P4/nmm Ta2Se(001) on Fd-3m YRh2(100) was studied in r²SCAN+rVV10, where its work of separation equals 1.57 J m-2, its shortest nearest-neighbor distance across the interface equals 2.42 Å and its work function difference (Ta₂Se minus YRh₂) equals -0.61 eV.

a D022 NbGa₃(001)/PbFCl-type LaSF(001) stack was studied in r²SCAN+rVV10 (remark: this method failed a lab check: work of separation), where its work of separation equals 0.787 J m-2.

SnGe₂Si (I-42d, tetragonal) was studied in r²SCAN + SOC (remark: The undoped crystal's own electrons and holes change the coefficient by 10 μV/K or more up to 10¹⁸ per cm³ at 600 K and up to 10¹⁹ at 900 K, and the second set's often at heavier doping and lower temperature too. Those values, of which some even have their sign reversed, hang on the gap, and on giving electrons and holes the same relaxation time. r2SCAN usually makes a gap too narrow. HSE06 gives these bands a gap of 0.92 eV), where its relaxation-time-normalized electrical conductivity of the undoped crystal parallel to the a axis at 300 K equals 3.3e-05 ×10¹⁸ per Ω m s, its relaxation-time-normalized electrical conductivity of the undoped crystal parallel to the a axis at 600 K equals 0.032 ×10¹⁸ per Ω m s, its relaxation-time-normalized electrical conductivity of the undoped crystal parallel to the a axis at 900 K equals 0.42 ×10¹⁸ per Ω m s, its σ_c/τ (undoped, 300 K) equals 2.9e-05 ×10¹⁸ per Ω m s, its σ_c/τ (undoped, 600 K) equals 0.027 ×10¹⁸ per Ω m s and its σ_c/τ (undoped, 900 K) equals 0.36 ×10¹⁸ per Ω m s.

Within r2SCAN, VZn₂O₄ (Imma, orthorhombic) is found to have a bulk modulus B_0 of 182 GPa.

Zn₇MgO₈ (Cm, monoclinic) was studied in r2SCAN, where its hydrostatic piezoelectric strain constant equals 0.4 pC/N, its highest piezoelectric charge constant in shear equals 17.3 pC/N and its largest squared coupling factor of the thickness-shear mode equals 15.9 %.

A Sb_Pb center (site 3 of 3) in TiHf₃Pb₄O₁₂ (Pm, monoclinic) (site fraction 1/8) was studied in PBEsol (remark: doubtful: the moment doesn't fit the electron count, so bands are partly filled on this k-mesh), where its calculated widest gap in the density of states around E_F equals 2.752 eV and its calculated E_LUMO − E_HOMO equals 0.000 eV.

glassy Te₀.₄Ge₀.₃₄As₀.₂₆ was studied in r²SCAN+rVV10 (remark: a learned potential made the glass), where its vibrational specific heat (harmonic, T = 500 K) equals 0.258 J/(g K) and its vibrational specific heat (harmonic, T = 600 K) equals 0.259 J/(g K).

Within r²SCAN+rVV10, PbFCl-type lanthanum sulfofluoride is found to have a heat of formation of -3.50 eV/atom.

C₅H₁₄N₂O₇Se₂V (P2₁, monoclinic) was studied in r²SCAN+rVV10, where its average on-site plus induced spin moment μ_s per V equals 1 Bohr magnetons.

Sn₃S (R-3c, rhombohedral) was studied in PBEsol, where its wavenumber of the lowest-lying optical phonon at the Brillouin zone centre (negative if imaginary) equals -89.90 cm-1.

Within r²SCAN+rVV10, La2FeCo (R3m) is found to have a zz component of the Fe electric-field-gradient tensor in its principal axis system of 3.87 ×10²¹ V/m², a quadrupole asymmetry parameter for iron of 0.00, a zz component of the Co electric-field-gradient tensor in its principal axis system of 3.42 ×10²¹ V/m², a quadrupole asymmetry parameter for cobalt of 0.00, an absolute value of the nuclear quadrupole coupling constant of cobalt of 34.7 MHz and a highest-frequency Co NQR line of 7.44 MHz.

Within r²SCAN+U shifted to the HSE06 gap, Fe₄CoMgO₈ (R3m, rhombohedral) is found to have a calculated energy difference ΔE (absorption onset minus band gap) of 0.87 eV, a direct-transition absorption onset at α = 10 × 10⁴ cm⁻¹ of 3.74 eV, an α_direct at λ = 589 nm of 0.00 per μm and an ideal solar cell efficiency for a 0.5 μm thick absorber with direct absorption only of 3.5 %.